Computed values

monoclinic K<sub>2</sub>Pt<sub>4</sub>SeS<sub>5</sub> (Cm, No. 8) by HSE => average of the 6 shortest interatomic distances from the K site 3.386 Å